When Ce2CrN3 (Immm, No. 71) is calculated with DFT (r2SCAN), the shear modulus G is 106 GPa, the elastic modulus (E) is 266 GPa, the Poisson ratio (ν) is 0.25, the volumetric mass density is 7.59 g cm⁻³, the bulk modulus of elasticity is 176 GPa and the universal elastic anisotropy index is 0.29.
We ran DFT (r2SCAN) on Nb6WBi (P4/nmm, No. 129) and found that its shear modulus G is 27 GPa and its elastic modulus (E) is 75 GPa.
When VMoPt4 (Pmmm, No. 47) is calculated with DFT (r2SCAN), the shear modulus G is 135 GPa, the elastic modulus (E) is 347 GPa, the Poisson ratio (ν) is 0.29, the volumetric mass density is 17.3 g cm⁻³, the bulk modulus of elasticity is 269 GPa and the universal elastic anisotropy index is 0.53.
When Rb2TaTe3 (P-1, No. 2) is calculated with r²SCAN+rVV10, the shear modulus G is 6.5 GPa, the elastic modulus (E) is 16.8 GPa, the Poisson ratio (ν) is 0.30, the volumetric mass density is 4.91 g cm⁻³, the bulk modulus of elasticity is 13.6 GPa and the universal elastic anisotropy index is 2.7.
We ran DFT (r2SCAN) on Cu6Ag (I4/mmm, No. 139) and found that its shear modulus G is 45.5 GPa, its elastic modulus (E) is 124 GPa, its Poisson ratio (ν) is 0.36, its volumetric mass density is 9.42 g cm⁻³, its bulk modulus of elasticity is 150 GPa and its universal elastic anisotropy index is 2.8.
When orthorhombic Pt3Si is calculated with DFT (r2SCAN), the shear modulus G is 49 GPa and the elastic modulus (E) is 136 GPa.
When BaCo(SeO4)2 (R-3, No. 148) is calculated with r²SCAN+U, the shear modulus G is 31.2 GPa, the elastic modulus (E) is 78.5 GPa, the Poisson ratio (ν) is 0.26, the volumetric mass density is 4.85 g cm⁻³, the bulk modulus of elasticity is 51.9 GPa and the universal elastic anisotropy index is 0.99.
When C5H5ClCuN2O3 (C2/c, No. 15) is calculated with r²SCAN+rVV10, the shear modulus G is 10.6 GPa, the elastic modulus (E) is 27.9 GPa, the Poisson ratio (ν) is 0.31, the volumetric mass density is 2.25 g cm⁻³, the bulk modulus of elasticity is 17.6 GPa and the universal elastic anisotropy index is 8.6.
When Y4Ir13Si9 (Pmmn) is calculated with DFT (r2SCAN), the shear modulus G is 96.6 GPa, the elastic modulus (E) is 253 GPa, the Poisson ratio (ν) is 0.31, the volumetric mass density is 12.6 g cm⁻³, the bulk modulus of elasticity is 224 GPa and the universal elastic anisotropy index is 0.02.
We ran r²SCAN+rVV10 on Sr2CuAs2 (C2/m, No. 12) and found that its shear modulus G is 36.6 GPa, its elastic modulus (E) is 90.1 GPa, its Poisson ratio (ν) is 0.23, its volumetric mass density is 5.24 g cm⁻³, its bulk modulus of elasticity is 55.6 GPa and its universal elastic anisotropy index is 0.41.
When Y2RuGa (P4/mmm, No. 123) is calculated with DFT (r2SCAN), the shear modulus G is 44.5 GPa, the elastic modulus (E) is 115 GPa, the Poisson ratio (ν) is 0.29, the volumetric mass density is 6.80 g cm⁻³, the bulk modulus of elasticity is 88.2 GPa and the universal elastic anisotropy index is 0.22.
We ran DFT (r2SCAN) on MgTiB4 (Immm) and found that its shear modulus G is 195 GPa, its elastic modulus (E) is 443 GPa, its Poisson ratio (ν) is 0.14, its volumetric mass density is 3.56 g cm⁻³, its bulk modulus of elasticity is 200 GPa and its universal elastic anisotropy index is 0.30.
We ran DFT (r2SCAN) on PdAu2Ga4 (C2/m) and found that its shear modulus G is 30.8 GPa, its elastic modulus (E) is 82.7 GPa, its Poisson ratio (ν) is 0.34, its volumetric mass density is 10.4 g cm⁻³, its bulk modulus of elasticity is 77.1 GPa and its universal elastic anisotropy index is 2.3.
When GaSbO4 (tetragonal, P42/mnm) is measured, the density is 6.57 g/cm³. We ran DFT (r2SCAN) on GaSbO4 (gallium antimonate) (Cmmm, No. 65) and found that its shear modulus G is 110 GPa, its elastic modulus (E) is 281 GPa, its Poisson ratio (ν) is 0.28, its volumetric mass density is 6.56 g cm⁻³, its bulk modulus of elasticity is 200 GPa and its universal elastic anisotropy index is 1.4.
When TbMoSi (Pmmn, No. 59) is calculated with DFT (PBEsol), the shear modulus G is 57 GPa and the elastic modulus (E) is 148 GPa.
When Rb2Cu2ThTe4 (C2/m, No. 12) is calculated with r²SCAN+rVV10, the shear modulus G is 16.2 GPa, the elastic modulus (E) is 41.6 GPa, the Poisson ratio (ν) is 0.28, the volumetric mass density is 6.01 g cm⁻³, the bulk modulus of elasticity is 31.6 GPa and the universal elastic anisotropy index is 0.58.
We ran DFT (r2SCAN) on Zr2CuP (P2_1/m, No. 11) and found that its shear modulus G is 91.5 GPa, its elastic modulus (E) is 229 GPa, its Poisson ratio (ν) is 0.25, its volumetric mass density is 6.73 g cm⁻³, its bulk modulus of elasticity is 152 GPa and its universal elastic anisotropy index is 0.31.
When Sc6AuIn5 (Cmmm, No. 65) is calculated with DFT (r2SCAN), the shear modulus G is 38.4 GPa, the elastic modulus (E) is 98.8 GPa, the Poisson ratio (ν) is 0.29, the volumetric mass density is 6.64 g cm⁻³, the bulk modulus of elasticity is 76.9 GPa and the universal elastic anisotropy index is 1.1.
We ran r²SCAN+rVV10 on C2H6K3O8P (P-1) and found that its shear modulus G is 13.0 GPa, its elastic modulus (E) is 34.1 GPa, its Poisson ratio (ν) is 0.32, its volumetric mass density is 2.14 g cm⁻³, its bulk modulus of elasticity is 29.5 GPa and its universal elastic anisotropy index is 1.5.
We ran DFT (r2SCAN) on MnNi5Al4 (P4/mmm, No. 123) and found that its shear modulus G is 71.5 GPa, its elastic modulus (E) is 188 GPa, its Poisson ratio (ν) is 0.32, its volumetric mass density is 6.39 g cm⁻³, its bulk modulus of elasticity is 171 GPa and its universal elastic anisotropy index is 3.6.
We ran DFT (r2SCAN) on Hf4InSnN2 (P-6m2, No. 187) and found that its shear modulus G is 90.2 GPa, its elastic modulus (E) is 227 GPa, its Poisson ratio (ν) is 0.26, its volumetric mass density is 12.1 g cm⁻³, its bulk modulus of elasticity is 158 GPa and its universal elastic anisotropy index is 0.12.
We ran DFT (r2SCAN) on PdAg4Au4 (I4/mmm) and found that its shear modulus G is 35 GPa and its elastic modulus (E) is 96 GPa.
When LaFeAl9 (P63/mmc) is calculated with DFT (r2SCAN), the shear modulus G is 30.6 GPa, the elastic modulus (E) is 82.3 GPa, the Poisson ratio (ν) is 0.35, the volumetric mass density is 3.78 g cm⁻³, the bulk modulus of elasticity is 88.5 GPa and the universal elastic anisotropy index is 3.7.
In experiments on LiYMo3O8 (P3m1), the density is 5.72 g/cm³ (powder). We ran r²SCAN+U on LiYMo3O8 (P3m1, No. 156) and found that its shear modulus G is 47.4 GPa, its elastic modulus (E) is 127 GPa, its Poisson ratio (ν) is 0.33, its volumetric mass density is 5.31 g cm⁻³, its bulk modulus of elasticity is 127 GPa and its universal elastic anisotropy index is 0.22.
When Y2Al3Ge (Pmm2, No. 25) is calculated with DFT (r2SCAN), the shear modulus G is 51.7 GPa, the elastic modulus (E) is 126 GPa, the Poisson ratio (ν) is 0.22, the volumetric mass density is 4.28 g cm⁻³, the bulk modulus of elasticity is 67.1 GPa and the universal elastic anisotropy index is 0.95.
We ran DFT (r2SCAN) on AgHg2InS4 (Pmn2_1, No. 31) and found that its shear modulus G is 15 GPa and its elastic modulus (E) is 41 GPa.
We ran r²SCAN+rVV10 on MgIrAl2 (Fm-3m, No. 225) and found that its shear modulus G is 47 GPa and its elastic modulus (E) is 127 GPa.
When CaMoNiP2 (I-4m2, No. 119) is calculated with DFT (r2SCAN), the shear modulus G is 35.9 GPa, the elastic modulus (E) is 93.5 GPa, the Poisson ratio (ν) is 0.30, the volumetric mass density is 4.96 g cm⁻³, the bulk modulus of elasticity is 66.9 GPa and the universal elastic anisotropy index is 3.1.
We ran DFT (r2SCAN) on Nb3Mo7 (C2/m, No. 12) and found that its shear modulus G is 103 GPa and its elastic modulus (E) is 270 GPa.
We ran r²SCAN+rVV10 on Ru4Ir6Sb11Te9 (P1, No. 1) and found that its shear modulus G is 80 GPa and its elastic modulus (E) is 198 GPa.
When MoN2 (molybdenum dinitride) (P6_3/mmc, No. 194) is calculated with DFT (r2SCAN), the shear modulus G is 217 GPa and the elastic modulus (E) is 539 GPa.
We ran DFT (r2SCAN) on Sc4SiN3 (P63/mmc) and found that its shear modulus G is 125 GPa, its elastic modulus (E) is 299 GPa, its Poisson ratio (ν) is 0.20, its volumetric mass density is 3.93 g cm⁻³, its bulk modulus of elasticity is 165 GPa and its universal elastic anisotropy index is 0.00.